Computed values

When C15 HfNi2 is calculated with DFT-r2SCAN, the unit cell volume (24 atoms) is 322.4 Å³ and the volume per atom is 13.43 Å³.